First-principles data

orthorhombic NiNbTa(110) surface (Fmmm), 8.4 Å thick layer
functional: HSE12s
density of states within about 0.2 eV of the Fermi level: 0.666 states/eV per atom

monoclinic SbNbSe₄ (C2/m), 2D sheet, 1-layer
functional: r2SCAN+D3(BJ)
remark: doubtful: the cells may differ in a second way, such as a distortion that only some of them made, so their differences needn't come from the stated change
density of states within about 0.2 eV of the Fermi level: 0.182 states/eV per atom

hexagonal Pt₄HfYGe₂ (P6̄m2)
functional: DFT (PBEsol)
density of states within about 0.2 eV of the Fermi level: 0.192 states/eV per atom
shear modulus (Hill average): 67.43 GPa
Young's modulus (Hill average): 179.0 GPa
elastic constant C11: 276.1 GPa
elastic constant C12: 167.8 GPa
elastic constant C13: 101.1 GPa

tetragonal RuS₂ (ruthenium(IV) sulfide) (P4₂/mnm)
functional: GAM
density of states within about 0.2 eV of the Fermi level: 0.449 states/eV per atom

trigonal Hf₂SSe₂Te (P3m1)
functional: HSE06 hybrid DFT
density of states within about 0.2 eV of the Fermi level: 0.106 states/eV per atom

hcp Fe (P63/mmc), +1.5% biaxial strain in the (11-20) plane, other dimensions held
functional: r2SCAN+rVV10
density of states within about 0.2 eV of the Fermi level: 1.220 states/eV per atom
mean Fermi velocity: 3.684 10⁵ m/s
energy relative to the unstrained cell: 10.64 meV/atom
mean in-plane stress, positive in tension: 11.06 GPa

cubic Ir₂ZnGe (Fm3̄m)
functional: TM
density of states within about 0.2 eV of the Fermi level: 0.404 states/eV per atom

orthorhombic In₃PAs₂ (Immm)
functional: rVV10
density of states within about 0.2 eV of the Fermi level: 0.610 states/eV per atom

tetragonal InMn₂Ti (P4/mmm)
functional: WC
remark: doubtful
density of states within about 0.2 eV of the Fermi level: 0.517 states/eV per atom
mean Fermi velocity: 2.291 10⁵ m/s
spin polarisation near the Fermi level: -53.03 %
largest spin moment on one atom: 1.979 μB

orthorhombic La₂Mg(001) surface (Cmcm), 11.4 Å thick layer
functional: DFT (PBEsol)
remark: doubtful: the cells may differ in a second way, such as a distortion that only some of them made, so their differences needn't come from the stated change
density of states within about 0.2 eV of the Fermi level: 1.191 states/eV per atom

orthorhombic Au₄Nb₃TaLa₂ (C222), at the lattice parameters of La₂TaNb₃Ir₄
functional: r2SCAN meta-GGA
density of states within about 0.2 eV of the Fermi level: 1.305 states/eV per atom

tetragonal Pd₂GeSi(110) surface (P4mm), 14.5 Å thick layer
functional: r2SCAN+rVV10
density of states within about 0.2 eV of the Fermi level: 0.226 states/eV per atom